First-principles data

## IrIn2 (space group Fddd)
r2SCAN meta-GGA results
magnetic moment per formula unit: 0.00 μB

## Rb4VBr6 (space group R-3c)
r2SCAN+U+rVV10 results
magnetic moment per formula unit: 3.00 μB

## K3La3USe8 (space group R-3m)
r2SCAN+rVV10 results
magnetic moment per formula unit: 0.00 μB

## Y5Ir2Au (space group I4/mcm)
r2SCAN meta-GGA results
magnetic moment per formula unit: 0.00 μB

## YAlWO6 (space group P312)
r2SCAN meta-GGA results
magnetic moment per formula unit: 0.00 μB

## CrS2 (space group I-42d)
r2SCAN+rVV10 results
magnetic moment per formula unit: 2.00 μB

## GdRu2Si2 (space group I4/mmm)
r2SCAN+rVV10 results
magnetic moment per formula unit: 7.21 μB

## Rb2CoSi2O6 (space group C222_1)
r2SCAN meta-GGA results
remark: another spin order may be lower
magnetic moment per formula unit: 3.00 μB

## TaOBr3 (space group P4_2/mnm)
r2SCAN meta-GGA results
magnetic moment per formula unit: 0.00 μB

## Ti6VAl3 (space group P2_1/m)
r2SCAN meta-GGA results
magnetic moment per formula unit: 0.00 μB

## BaBOF3 (space group P2_1)
DFT (PBE) results
magnetic moment per formula unit: 0.00 μB

## ZrV2S4Se2 (space group P-3m1)
rVV10+SOC results
remark: another spin order may be lower
magnetic moment per formula unit: 2.06 μB

## Li9Hf27N32 (space group R-3m)
r2SCAN meta-GGA results
magnetic moment per formula unit: 0.00 μB

## Pu2TeCl2 (space group R-3m)
r2SCAN+rVV10 results
magnetic moment per formula unit: 0.00 μB

## Gd4Fe9Co5 (space group R-3m)
DFT (PBE) results
magnetic moment per formula unit: 1.87 μB

## Th3C2NF (space group R-3m)
r2SCAN meta-GGA results
magnetic moment per formula unit: 0.00 μB

## CsCrP2S7 (space group C2)
r2SCAN meta-GGA results
magnetic moment per formula unit: 0.00 μB

## Li2HgSiSe4 (space group I-42m)
r2SCAN meta-GGA results
magnetic moment per formula unit: 0.00 μB

## AlSe (space group R3m)
r2SCAN+rVV10 results
magnetic moment per formula unit: 0.00 μB

## Ti2CrGe2 (space group P4/mbm)
r2SCAN meta-GGA results
magnetic moment per formula unit: 1.15 μB

## KI3Cl2 (space group Cmcm)
r2SCAN+rVV10 results
magnetic moment per formula unit: 0.00 μB

## IrCo5 (space group C2/m)
DFT (PBEsol) results
magnetic moment per formula unit: 7.97 μB

## Ag2Te (space group P63/m)
DFT (PBE) results
magnetic moment per formula unit: 0.00 μB

## Ni2MnO2(BO3) (space group Pbam)
r2SCAN+U results
magnetic moment per formula unit: 0.00 μB